Computed values

perovskite EuLiH₃ by hybrid DFT (HSE06) -> computed minimum direct band gap 1.62 eV